Calculated properties

We ran HSE06 on monoclinic Mn2BrCl3 in C2/m, #12 and found that its calculated single-layer band gap is 4.31 eV.
When BiPaS4 in P2/m is calculated with HSE06, the calculated single-layer band gap is 2.51 eV.
When LiZnCl3 in Cmc21 is calculated with r2SCAN+rVV10, the calculated single-layer band gap is 5.39 eV.
When monoclinic Mg2CdCl6 in C2/m, #12 is calculated with HSE06, the calculated single-layer band gap is 5.99 eV.
We ran HSE06 on TaO2Cl in Cmcm and found that its calculated single-layer band gap is 3.81 eV.
We ran r2SCAN+rVV10 on orthorhombic AgTe5 in Cmcm, #63 and found that its calculated single-layer band gap is 0.00 eV.
We ran HSE06 on C4H6Ag2F6O7S2 in P-1 and found that its calculated single-layer band gap is 4.80 eV.
When monoclinic Th(C2O4)2·2H2O in C2/c, #15 is calculated with HSE06, the calculated single-layer band gap is 5.18 eV.
When monoclinic BaAs2F8 in C2/m, #12 is calculated with HSE06, the calculated single-layer band gap is 6.64 eV.
When CaSnI4 in C2/m is calculated with HSE06, the calculated single-layer band gap is 3.12 eV.
When trigonal NiNF in P-3m1, #164 is calculated with HSE06, the calculated single-layer band gap is 1.22 eV.
When monoclinic InVI4 in C2/m, #12 is calculated with r2SCAN+U+rVV10, the calculated single-layer band gap is 0.00 eV.
We ran r2SCAN+rVV10 on BiAlS2 in P3m1 and found that its calculated single-layer band gap is 0.00 eV.
We ran r2SCAN+rVV10 on monoclinic Ba4PN in P2/m, #10 and found that its calculated single-layer band gap is 0.00 eV.
When monoclinic CrPSe2S2 in C2/m, #12 is calculated with r2SCAN+rVV10, the calculated single-layer band gap is 1.19 eV and the calculated smallest monolayer direct gap within a single spin channel is 1.63 eV.
When monoclinic MnGaSe3 in C2/m, #12 is calculated with HSE06, the calculated single-layer band gap is 0.94 eV.
When monoclinic Ti2PoSe6 in C2/m, #12 is calculated with HSE06, the calculated single-layer band gap is 1.01 eV.
When monoclinic MnNbSe4 in C2/m, #12 is calculated with r2SCAN+rVV10, the calculated single-layer band gap is 0.00 eV.
We ran HSE06 on monoclinic arsenic dioxide in P21/m, #11 and found that its calculated single-layer band gap is 5.19 eV.
When rhombohedral Na8PaO6 in R-3, #148 is calculated with r2SCAN+rVV10, the calculated single-layer band gap is 0.00 eV.